{"compound": "Mn2CoSi", "space_group": "Pmmm", "method": "r2SCAN meta-GGA", "density of states at the Fermi energy [per eV per atom]": 0.40}
{"compound": "Sn5S3Se2", "space_group": "R-3m", "system": "in the unit cell of Pb5S3Se2", "method": "PET-MAD-S 1.6 (machine-learned potential)", "wavenumber of the lowest-lying optical phonon at the Brillouin zone centre (negative if imaginary) [cm-1]": -95.95}
{"compound": "La5SiTe4", "space_group": "I4/m", "method": "r2SCAN+rVV10", "La-5d N(EF) per eV per La atom": 0.80, "La-4f N(EF) per eV per La atom": 0.14, "Si-3p N(EF) per eV per Si atom": 0.13, "Te-5s N(EF) per eV per Te atom": 0.004, "Te-5p N(EF) per eV per Te atom": 0.067}
{"compound": "Ba3InTi2O9", "space_group": "P-3m1", "method": "HSE06 hybrid DFT", "magnitude of the largest O magnetic moment within atomic spheres [Bohr magnetons]": 0.27}
{"compound": "Ti2S", "space_group": "P63/mmc", "method": "PET-OMAD-S (machine-learned potential)", "remark": "without LO-TO splitting", "highest-frequency Γ mode without LO–TO splitting [cm-1]": 369}
{"compound": "PdCu4Au5", "space_group": "P4/mmm", "method": "r2SCAN meta-GGA", "mean Bader atomic volume of palladium [Å³]": 15.2, "mean Bader atomic volume of copper [Å³]": 10.9, "mean Bader atomic volume of gold [Å³]": 18.0}
{"compound": "LaY(AsO4)2", "space_group": "I-4", "system": "temp. 300 K", "method": "r2SCAN meta-GGA", "frequency ω at which the normalized cumulative κL of 100 nm grains reaches 50% [cm-1]": 92, "frequency ω at which the normalized cumulative κL of 100 nm grains reaches 90% [cm-1]": 236}
{"compound": "rhombohedral LN", "space_group": "R3c", "system": "ε_[0001] = -1.2%, uniaxial", "method": "G0W0+BSE", "Eb^exc of the direct-exciton ground state [eV]": 0.715, "EX (lowest bright state) [eV]": 5.084, "n at 589 nm including e–h interaction": 2.301, "lab value": "unstrained LiNbO3 (R3c): refractive index 2.2 (at 1550 nm)"}